We ran DFT (PBEsol) on rhombohedral KRhCl6 (R-3) and found that its unit cell volume (hexagonal axes, Z = 3) is 550.5 Å³.

We ran r2SCAN meta-GGA on Pb4CdTe5 (Immm) and found that its unit-cell volume is 671.0 Å³ and its number of atoms in the cell is 20.

When tetragonal NaGa4 (I4/mmm) is calculated with MACE-MPA-0 (machine-learned potential), the volume of the conventional unit cell is 209.6 Å³ and the number of formula units Z is 2.

When monoclinic MnRuBiP3 (Pm) is calculated with MACE-MPA-0 (machine-learned potential), the conventional cell volume is 98.97 Å³ and the number of formula units Z is 1.